Simulation summary

With DFT (r2SCAN), we obtain for NaNiS3U in Cmcm a density of states at the Fermi energy including spin-orbit interaction of 0.31 per eV per atom.
With DFT (r2SCAN), we obtain for TiSn2 in Fddd a density of states at the Fermi energy including spin-orbit interaction of 0.67 per eV per atom.
With DFT (r2SCAN), we obtain for Mn2S4Tl2Zr in C2/m a density of states at the Fermi energy including spin-orbit interaction of 0.26 per eV per atom.
With DFT (r2SCAN), we obtain for ordered LaPt2Ge0.5Si1.5 in P-4m2 a density of states at the Fermi energy including spin-orbit interaction of 0.47 per eV per atom.
Calculations on Ca2TiTaN4 in P2/m with DFT (r2SCAN) yield a density of states at the Fermi energy including spin-orbit interaction of 0.23 per eV per atom and a cohesion energy calculated with SO coupling of 5.99 eV atom⁻¹.
With DFT (r2SCAN), we obtain for Ba2PdAg3Sn4 in P-4m2 a density of states at the Fermi energy including spin-orbit interaction of 0.50 per eV per atom.
Calculations on In2Ir in I4/mcm with DFT (r2SCAN) yield a density of states at the Fermi energy including spin-orbit interaction of 0.46 per eV per atom.
With DFT (r2SCAN), we obtain for Cu3PtSr4 in Pmm2 a density of states at the Fermi energy including spin-orbit interaction of 0.44 per eV per atom.